Computed values

Fe4 Ga1 Mn1 (P-3m1, trigonal) was studied in DFT (r2SCAN), where its volume of the unit cell equals 73.50 Å³ and its number of formula units Z equals 1. Within r2SCAN+U, Ga2 Mn1 O6 Sr1 (C2/c, monoclinic) is found to have a unit-cell volume (40 atoms) of 485.2 Å³. Within DFT (PBEsol), B4 Os1 Pu1 (Cmmm, orthorhombic) (remark: not the ground state) is found to have a cell volume V of 240.0 Å³ and a number of formula units Z of 4. Sb2TlO4F (C2/m) was studied in SevenNet-0 (machine-learned potential), where its unit cell volume (16 atoms) equals 236.7 Å³ and its volume per atom equals 14.79 Å³. Lu4N2Te2Se (C2/m) was studied in r2SCAN+D3(BJ), where its unit cell volume equals 413.6 Å³ and its number of atoms in the cell equals 18. Within vdW-DF-cx, Pd2 Se3 (R-3m, rhombohedral) is found to have a cell volume V (hexagonal axes, 15 atoms) of 286.2 Å³. Li6 O5 (P-3m1, trigonal) was studied in DFT (r2SCAN), where its unit cell volume (Z = 1) equals 93.06 Å³. K1 Sb1 Zn1 (P6_3/mmc, hexagonal) was studied in DFT (PBE), where its unit cell volume (6 atoms) equals 194.4 Å³ and its volume per atom equals 32.40 Å³.